Computed values

Calculations on the uranium plutonium oxide UPu₄O₁₀ [No. 87] with r2SCAN meta-GGA yield an energy above the hull (EAH) of 5 meV/atom, an energy of cohesion of 6.74 eV per atom, a D_calc of 11.55 g/cm³ and a heat of formation with spin-orbit effects included of -3.648 eV per atom.
Calculations on Y₃Mg₂Ir₂PdZn [No. 38] with r2SCAN meta-GGA yield an interband part of Im ε(ω) at a photon energy of 0.5 eV of 70, an interband part of Im ε(ω) at a photon energy of 0.75 eV of 44, an interband part of Im ε(ω) at a photon energy of 1 eV of 41, an interband part of Im ε(ω) at a photon energy of 1.25 eV of 35, an interband part of Im ε(ω) at a photon energy of 1.5 eV of 29 and an interband part of Im ε(ω) at a photon energy of 2 eV of 17.
With r2SCAN meta-GGA, we obtain for Hf₆ON [No. 148] a pressure derivative of the highest mode frequency of 4.4 cm-1/GPa, a Grüneisen constant of the highest-frequency vibration of 1.32, a minimum mode Grüneisen parameter for frequencies at or above 50 cm-1 of 0.8 and a bulk modulus of 159 GPa.
Calculations on the Y-Ru-In compound Y₅Ru₂In [No. 140] with r2SCAN meta-GGA yield a formation enthalpy of -0.42 eV per atom.
Calculations on IrPTe [No. 198] with r2SCAN meta-GGA yield a highest thickness-shear piezoelectric coupling K² of 0.2 %, a max. e31,f (clamped film) of 0.20 C m⁻² and a (e_31,f²/ε)_max of 0.2 GPa.
With r2SCAN meta-GGA, we obtain for sudburyite (palladium antimonide) [No. 194] an ω_p of 6.8 eV, a Fermi-surface rms of the electron group velocity of 0.94 ×10⁶ m/s, a logarithmic average phonon frequency ω_log of 9.1 meV, a ħω̄_2 of 11 meV, an Eliashberg function moment 2∫ω α²F(ω) dω of 69 meV² and a phonon energy ħω where cumulative λ(ω) reaches λ/2 of 8.1 meV.
With r2SCANh, we obtain for ZrTi₃N₄O₂ [No. 8] a calculated bandgap of 1.30 eV.
With r2SCAN meta-GGA, we obtain for the Sc-Mg-Cu compound ScMgCu₂ [No. 123] a shortest Sc–Cu distance of 2.75 Å and a shortest Mg–Cu distance of 2.77 Å.